First-principles data

Q: What does HSE06 hybrid DFT give for bismuth magnesium titanate (space group P2_1/c, #14)?
A: The computed band gap is 3.4 eV.

Task: estimate the DFT (PBE) result for α′-Ag3In (space group Pm-3m).
Answer: Poisson's ratio (Hill average) 0.382, longitudinal speed of sound in a polycrystal 3.341 km/s, transverse speed of sound in a polycrystal 1.461 km/s and elastic Debye temperature 184.2 K

Task: estimate the PET-OMAD-S (machine-learned potential) result for arsenic at the silicon position (site 4 of 5) in ordered Sn0.375Si0.625 (space group P1, #1) (1 in 20).
Answer: substitution energy 0.3 eV

Q: What does DFT (PBE) give for PtGaSi (space group Pnma) (wavelength: 633, thickness: 10)?
A: The chroma C* is 4, the share of sunlight that a flat surface absorbs is 35 %, the transmittance of daylight through a film 10 nm thick is 34 %, the width of the hyperbolic range of photon energy is 0.00 eV and the contrast of the reflectance between polarisations at 633 nm is 4 points.

Task: estimate the r2SCAN, averaged at 300 K result for CaSrTe2O6 (space group P-1, #2).
Answer: mean hole mass 4.75 mₑ

Task: estimate the r2SCAN meta-GGA result for BeZnBr7Cl (space group C2/c, #15).
Answer: electronic permittivity 4.11

Q: What does PET-OMAD-S (machine-learned potential) give for Zn2CdSe3 (space group I-4m2, #119)?
A: The shear modulus (Hill average) is 22.59 GPa, the Young's modulus (Hill average) is 59.92 GPa, the elastic constant C11 is 92.79 GPa, the elastic constant C12 is 29.42 GPa, the elastic constant C13 is 48.72 GPa and the elastic constant C33 is 78.90 GPa.

Task: estimate the DFT (PBE) result for PtLaI (space group P4/nmm, #129).
Answer: density 7.72 g/cm³, energy above competing phases 49 meV/atom, cohesive energy 4.95 eV/atom and states at Fermi level 0.34 per eV per atom

Q: What does DFT (PBEsol) give for NiCu2Al (space group F-43m)?
A: The lattice constant a is 5.701 Å, the density is 7.629 g/cm³ and the mean distance to the nearest neighbour is 2.468 Å.

Task: estimate the r2SCAN meta-GGA result for IrLi (space group Pm-3m, #221).
Answer: density 13.99 g/cm³, cohesive energy 4.17 eV/atom and states at Fermi level 0.866 per eV per atom

Task: estimate the HSE06 hybrid DFT result for rhombohedral barium titanium oxide.
Answer: computed least direct gap 4.51 eV, density 5.99 g/cm³ and energy above competing phases -29 meV/atom
When BaTiO3 (P4mm) is measured, the density is 6.017 g/cm³. When BaTiO3 (tetragonal, P4mm) is measured, the smallest direct gap is 3.05 eV (single crystal, 298 K, from k^2 extrapolation, optical absorption edge).

Q: What does r2SCAN+rVV10 give for CuLaCaSe2S (space group Cmcm, #63)?
A: The volume is 22 Å³/atom.

Task: estimate the DFT (PBEsol) result for AcRu2Ga2 (space group I4/mmm).
Answer: density 9.92 g/cm³ and states at Fermi level 0.69 per eV per atom

Task: estimate the r2SCAN meta-GGA result for B2 ScRu (space group Pm-3m) (-1% biaxial strain in the (001) plane).
Answer: lowest optical phonon at the zone centre (negative if imaginary) 217.0 cm⁻¹

Task: estimate the r2SCAN+U+rVV10 result for CrAuCs2Cl6 (space group Fm-3m, #225).
Answer: magnetisation 0.00 T

Task: estimate the r2SCAN meta-GGA result for Zr3Al4C6 (space group R-3m).
Answer: formation energy -0.6 eV/atom

Task: estimate the r2SCAN meta-GGA result for Y2Ni2Sn (space group P4/mbm) (no spin).
Answer: computed band gap 0.0 eV

Task: estimate the r2SCAN+rVV10 result for U2OSe2 (space group P2_12_12_1, #19).
Answer: formation energy -2.2 eV/atom

Task: estimate the r2SCAN+rVV10 result for Nb2Ta2SiTe4 (space group C2/m, #12) (no spin).
Answer: density 7.61 g/cm³, cohesive energy 5.65 eV/atom and states at Fermi level 0.098 per eV per atom

Q: What does r2SCAN+rVV10 give for Ba2CuO2I (space group Pmmn)?
A: The magnetic moment is 0.0 μB/atom.

Task: estimate the r2SCAN+rVV10 result for a Pd3YH(111) slab (space group Pm-3m, #221).
Answer: surface energy 1.1 J/m2

Task: estimate the DFT (PBE) result for titanium monoaluminide (space group Pnma, #62).
Answer: density of states within about 0.2 eV of the Fermi level 0.626 states/eV per atom

Task: estimate the DFT (PBE) result for HgCs2Se (space group Fm-3m, #225).
Answer: magnetic moment 0.0 μB/atom

Task: estimate the r2SCAN meta-GGA result for TiMgLi2O4 (space group I4/mmm, #139).
Answer: density 3.64 g/cm³, energy above competing phases 95 meV/atom and cohesive energy 5.42 eV/atom